First-principles data

* CsNaMg2AsP (Imm2): LDA cell volume 631.8 Å³, number of formula units Z 4, volume per atom 26.32 Å³
* Bi$_2$Se$_3$ (Pnma): r2SCAN unit cell volume 594.2 Å³, number of atoms in the cell 20
* Ag$_2$CdGeS$_4$ (Pc): HSEsol conventional cell volume 357.9 Å³, number of formula units Z 2
* PbAg$_2$SiSTe$_3$ (Cm): PBEsol volume of the unit cell (Z = 2) 448.1 Å³